r2SCAN + spin-orbit coupling run on orthorhombic O4 Se1 Si1 Y2 (Pbcm), hole carriers finished: S at carrier concentration 1e+18 cm⁻³ and T = 300 K = 670 μV K⁻¹, S at carrier concentration 1e+19 cm⁻³ and T = 300 K = 472 μV K⁻¹, S at carrier concentration 1e+20 cm⁻³ and T = 300 K = 276 μV K⁻¹, S at carrier concentration 1e+21 cm⁻³ and T = 300 K = 87 μV K⁻¹
r2SCAN + spin-orbit coupling run on rhombohedral Cs1 I1 O3 (R3m), conduction-band electrons finished: S at carrier concentration 1e+18 cm⁻³ and T = 300 K = -451 μV K⁻¹, S at carrier concentration 1e+19 cm⁻³ and T = 300 K = -256 μV K⁻¹, S at carrier concentration 1e+20 cm⁻³ and T = 300 K = -91 μV K⁻¹, S at carrier concentration 1e+21 cm⁻³ and T = 300 K = -34 μV K⁻¹
HSE06 + spin-orbit coupling run on rhombohedral ordered In₀.₅Ga₀.₅O (R-3m), hole carriers finished: S at carrier concentration 1e+18 cm⁻³ and T = 300 K = 151 μV K⁻¹, S at carrier concentration 1e+19 cm⁻³ and T = 300 K = 140 μV K⁻¹, S at carrier concentration 1e+20 cm⁻³ and T = 300 K = 33 μV K⁻¹
HSE06 + spin-orbit coupling run on rhombohedral F6 Sn1 Zn1 (R-3), conduction-band electrons finished: S at carrier concentration 1e+18 cm⁻³ and T = 300 K = -414 μV K⁻¹, S at carrier concentration 1e+19 cm⁻³ and T = 300 K = -222 μV K⁻¹, S at carrier concentration 1e+20 cm⁻³ and T = 300 K = -73 μV K⁻¹
HSE06 + spin-orbit coupling run on Rb3Sc(OH)6 (R-3c), electrons finished: S at carrier concentration 1e+18 cm⁻³ and T = 300 K = -406 μV K⁻¹, S at carrier concentration 1e+19 cm⁻³ and T = 300 K = -216 μV K⁻¹, S at carrier concentration 1e+20 cm⁻³ and T = 300 K = -70 μV K⁻¹
r2SCAN + spin-orbit coupling run on tetragonal Al1 Hf2 Ni2 Sb1 (I-42d), hole carriers (remark: The undoped crystal's own electrons and holes change the coefficient by 10 μV/K or more up to 10¹⁹ per cm³ at 600 K and up to 10²⁰ at 900 K, and the second set's often at heavier doping and lower temperature too. Those values, of which some even have their sign reversed, hang on the gap, and on giving electrons and holes the same relaxation time. HSE06 gives these bands a gap of 0.59 eV) finished: S at carrier concentration 1e+18 cm⁻³ and T = 300 K = 668 μV K⁻¹, S at carrier concentration 1e+19 cm⁻³ and T = 300 K = 470 μV K⁻¹, S at carrier concentration 1e+20 cm⁻³ and T = 300 K = 277 μV K⁻¹, S at carrier concentration 1e+21 cm⁻³ and T = 300 K = 114 μV K⁻¹
HSE06 + spin-orbit coupling run on orthorhombic ordered Ga₀.₂Al₀.₈P (Imm2), conduction-band electrons finished: S at carrier concentration 1e+18 cm⁻³ and T = 300 K = -461 μV K⁻¹, S at carrier concentration 1e+19 cm⁻³ and T = 300 K = -266 μV K⁻¹, S at carrier concentration 1e+20 cm⁻³ and T = 300 K = -101 μV K⁻¹, S at carrier concentration 1e+21 cm⁻³ and T = 300 K = -30 μV K⁻¹
r2SCAN + spin-orbit coupling run on tetragonal ordered Hf₀.₇₅Ti₀.₂₅O₂ (I-42m), hole carriers finished: S at carrier concentration 1e+18 cm⁻³ and T = 300 K = 661 μV K⁻¹, S at carrier concentration 1e+19 cm⁻³ and T = 300 K = 464 μV K⁻¹, S at carrier concentration 1e+20 cm⁻³ and T = 300 K = 276 μV K⁻¹, S at carrier concentration 1e+21 cm⁻³ and T = 300 K = 142 μV K⁻¹